First-principles data

With r2SCAN, we obtain for NiTiY (P4/nmm) a volume per atom of 19 Å^3/atom.